Computed values

## PrMgSi2 in I41/amd, no. 141
r²SCAN results
formation energy relative to the convex hull: 0.0 meV/atom
total DOS at the Fermi energy: 0.20 per eV per atom
γ_band: 1.92 mJ/(mol K²)
calculated density: 4.35 g/cc

## RuSn in Pm-3m, no. 221
PBEsol+DMFT results
Sommerfeld coefficient: 0.992 mJ/(mol K²)

## AuBi3 in P21/m, no. 11
r2SCAN+rVV10 results
formation energy relative to the convex hull: 71 meV/atom
cohesive energy per atom: 2.79 eV/atom
total DOS at the Fermi energy: 0.42 per eV per atom
γ_band: 3.96 mJ/(mol K²)
calculated density: 12 g/cc
formation energy per atom including spin-orbit coupling: 0.079 eV/atom

## MgMoB4 in Immm, no. 71
r²SCAN results
formation energy relative to the convex hull: 0.0 meV/atom
cohesive energy per atom: 5.70 eV/atom
total DOS at the Fermi energy: 0.22 per eV per atom
γ_band: 3.06 mJ/(mol K²)
calculated density: 5.13 g/cc

## Cr2Rh3Zn in Pmmm, no. 47
r²SCAN results
formation energy relative to the convex hull: 37 meV/atom
cohesive energy per atom: 4.36 eV/atom
total DOS at the Fermi energy: 0.83 per eV per atom
γ_band: 11.70 mJ/(mol K²)
calculated density: 9.79 g/cc

## Bi2MgO4 in C2/m, no. 12
r²SCAN results
phonon entropy at 50 K: 21.0 J/(mol K)
phonon entropy at 100 K: 55.3 J/(mol K)
phonon entropy at 200 K: 119.7 J/(mol K)
phonon entropy at 298 K: 172.9 J/(mol K)
phonon entropy at 600 K: 282.8 J/(mol K)
phonon entropy at 1000 K: 368.9 J/(mol K)

## Rb2Cd2PuTe4 in C2/m
r2SCAN+rVV10 results
formation energy relative to the convex hull: 54 meV/atom
cohesive energy per atom: 3.01 eV/atom
total DOS at the Fermi energy: 0.34 per eV per atom
γ_band: 7.29 mJ/(mol K²)
calculated density: 5.92 g/cc
formation energy per atom including spin-orbit coupling: -0.973 eV/atom

## Ni3Pd3S8 in R-3m, no. 166
r²SCAN results
formation energy relative to the convex hull: 69 meV/atom
cohesive energy per atom: 3.95 eV/atom
total DOS at the Fermi energy: 0.43 per eV per atom
γ_band: 14.1 mJ/(mol K²)
calculated density: 5.40 g/cc

## Ta7Re4B4 in Immm, no. 71
r2SCAN, harmonic, at constant volume results
harmonic heat capacity CV at 298 K (r2SCAN): 312 J/(mol K)

## MgZrGa2 in P4/mmm, no. 123
r²SCAN results
frequency of the lowest Γ-point optical mode (negative values denote imaginary frequencies): 128.2 1/cm
coefficient of linear expansion at room temperature averaged over the three principal axes: 12.70 10⁻⁶/K
in-plane (⊥ c) coefficient of linear thermal expansion at room temperature: 15.33 10⁻⁶/K
αc at room temperature: 7.436 10⁻⁶/K
average Grüneisen parameter at room temperature: 1.613
Cp at room temperature: 95.92 J/(mol K)

## Hf2Co5GaB2 in P4/mbm
r²SCAN results
formation energy relative to the convex hull: 2 meV/atom
cohesive energy per atom: 5.66 eV/atom
total DOS at the Fermi energy: 0.35 per eV per atom
γ_band: 8.1 mJ/(mol K²)
calculated density: 10.96 g/cc
formation energy per atom including spin-orbit coupling: -0.505 eV/atom

## YRuGe in I4/mmm
r²SCAN results
formation energy relative to the convex hull: 0.0 meV/atom
cohesive energy per atom: 5.57 eV/atom
total DOS at the Fermi energy: 0.38 per eV per atom
γ_band: 2.64 mJ/(mol K²)
calculated density: 7.34 g/cc

## CuRuTeO6 in C2/c, no. 15
r²SCAN results
phonon entropy at 50 K: 12.6 J/(mol K)
phonon entropy at 100 K: 43.2 J/(mol K)
phonon entropy at 200 K: 111.6 J/(mol K)
phonon entropy at 298 K: 172.8 J/(mol K)
phonon entropy at 600 K: 306.9 J/(mol K)
phonon entropy at 1000 K: 416.7 J/(mol K)

## PdPt2Sb2 in R-3m, no. 166, uniaxial strain ∥ [11-20]: -2%
PBEsol+DMFT results
Sommerfeld coefficient: 4.245 mJ/(mol K²)

## CaP3 in C2/m, no. 12
r²SCAN results
formation energy relative to the convex hull: 0.0 meV/atom
cohesive energy per atom: 3.81 eV/atom
total DOS at the Fermi energy: 0.013 per eV per atom
γ_band: 0.12 mJ/(mol K²)
calculated density: 2.72 g/cc

## BaZnS2 in Pnma, no. 62
r2SCAN+rVV10 results
isochoric heat capacity CV at T = 50 K: 34.0 J/(mol K)
isochoric heat capacity CV at T = 100 K: 64.4 J/(mol K)
isochoric heat capacity CV at T = 200 K: 86.8 J/(mol K)
isochoric heat capacity CV at T = 298 K: 93.6 J/(mol K)
isochoric heat capacity CV at T = 600 K: 98.0 J/(mol K)
isochoric heat capacity CV at T = 1000 K: 99.2 J/(mol K)

## B19 MoRh
PBEsol+DMFT results
Sommerfeld coefficient: 4.058 mJ/(mol K²)

## Ba2ZnSbAs in P21/m
r2SCAN+rVV10 results
phonon entropy at 50 K: 43.5 J/(mol K)
phonon entropy at 100 K: 103.0 J/(mol K)
phonon entropy at 200 K: 180.0 J/(mol K)
phonon entropy at 298 K: 228.0 J/(mol K)
phonon entropy at 600 K: 314.0 J/(mol K)
phonon entropy at 1000 K: 377.5 J/(mol K)

## BaMnSbSe4 in Pnnm
PET-OMat, harmonic, on a structure that the potential relaxed and DFT didn't results
ω_upper/ω_lower of the lowest phonon gap (MLIP, 1 if none): 1.19
ZPE (MLIP): 20.9 meV/atom
S_vib (298 K, MLIP): 317.1 J/(mol K)

## Ba(ClO4)2·3H2O in P63/m, no. 176
r²SCAN results
isochoric heat capacity CV at T = 50 K: 88 J/(mol K)
isochoric heat capacity CV at T = 100 K: 158 J/(mol K)
isochoric heat capacity CV at T = 200 K: 244 J/(mol K)
isochoric heat capacity CV at T = 298 K: 300 J/(mol K)
isochoric heat capacity CV at T = 600 K: 384 J/(mol K)
isochoric heat capacity CV at T = 1000 K: 426 J/(mol K)

## FeRhIrPd in P4mm
r²SCAN results
formation energy relative to the convex hull: 90 meV/atom
cohesive energy per atom: 5.38 eV/atom
total DOS at the Fermi energy: 1.03 per eV per atom
γ_band: 9.68 mJ/(mol K²)
calculated density: 13.71 g/cc
formation energy per atom including spin-orbit coupling: -0.054 eV/atom

## NiRh2Zn8 in Immm, no. 71
r²SCAN results
formation energy relative to the convex hull: 79 meV/atom
cohesive energy per atom: 2.74 eV/atom
total DOS at the Fermi energy: 0.31 per eV per atom
γ_band: 8.1 mJ/(mol K²)
calculated density: 8.72 g/cc

## V2S3 in P-1
r²SCAN results
phonon entropy at 50 K: 7.0 J/(mol K)
phonon entropy at 100 K: 30.5 J/(mol K)
phonon entropy at 200 K: 83.0 J/(mol K)
phonon entropy at 298 K: 124.5 J/(mol K)
phonon entropy at 600 K: 206.0 J/(mol K)
phonon entropy at 1000 K: 268.5 J/(mol K)

## Zr3PdCu2 in P4/mmm, no. 123
r²SCAN results
formation energy relative to the convex hull: 67 meV/atom
cohesive energy per atom: 5.10 eV/atom
total DOS at the Fermi energy: 0.74 per eV per atom
γ_band: 10.50 mJ/(mol K²)
calculated density: 7.91 g/cc

## BaAg2GeSe2S2 in C2, no. 5
r2SCAN+rVV10 results
phonon entropy at 50 K: 63.2 J/(mol K)
phonon entropy at 100 K: 141.6 J/(mol K)
phonon entropy at 200 K: 252.8 J/(mol K)
phonon entropy at 298 K: 325.6 J/(mol K)
phonon entropy at 600 K: 460.8 J/(mol K)
phonon entropy at 1000 K: 561.6 J/(mol K)

## GaHf6N3 in P21/m, no. 11
r²SCAN results
formation energy relative to the convex hull: 104 meV/atom
cohesive energy per atom: 6.80 eV/atom
total DOS at the Fermi energy: 0.44 per eV per atom
γ_band: 10.3 mJ/(mol K²)
calculated density: 12.85 g/cc
formation energy per atom including spin-orbit coupling: -1.266 eV/atom

## Fe3Co in I4/mmm, no. 139
r²SCAN results
formation energy relative to the convex hull: 11 meV/atom
cohesive energy per atom: 4.80 eV/atom
total DOS at the Fermi energy: 0.35 per eV per atom
γ_band: 3.28 mJ/(mol K²)
calculated density: 8.21 g/cc

## Pt5SiBi in P4/mmm, no. 123
r²SCAN results
formation energy relative to the convex hull: 72 meV/atom
cohesive energy per atom: 5.40 eV/atom
total DOS at the Fermi energy: 0.50 per eV per atom
γ_band: 8.19 mJ/(mol K²)
calculated density: 17.16 g/cc
formation energy per atom including spin-orbit coupling: -0.262 eV/atom

## La2YIn in I4/mmm
r²SCAN results
formation energy relative to the convex hull: 38 meV/atom
cohesive energy per atom: 3.94 eV/atom
total DOS at the Fermi energy: 1.12 per eV per atom
γ_band: 10.60 mJ/(mol K²)
calculated density: 6.39 g/cc

## La4InGe in C2/c, no. 15
r²SCAN results
formation energy relative to the convex hull: 79 meV/atom
cohesive energy per atom: 4.22 eV/atom
total DOS at the Fermi energy: 0.80 per eV per atom
γ_band: 11.34 mJ/(mol K²)
calculated density: 6.28 g/cc

## La2CoGe2 in C2/m, no. 12
r²SCAN results
formation energy relative to the convex hull: 64 meV/atom
cohesive energy per atom: 4.77 eV/atom
total DOS at the Fermi energy: 0.18 per eV per atom
γ_band: 2.10 mJ/(mol K²)
calculated density: 6.75 g/cc

## Co4Ni3 in I4/mmm
PBEsol+DMFT results
Sommerfeld coefficient: 135.87 mJ/(mol K²)